First-principles data

r²SCAN gives Cu2TiGa (F-43m) an absorption cross section per unit volume of a small sphere in water from 400 to 700 nm of 15 μm²/μm³ and an absorption cross section per unit volume of a small sphere in water from 700 to 1350 nm of 6.7 μm²/μm³.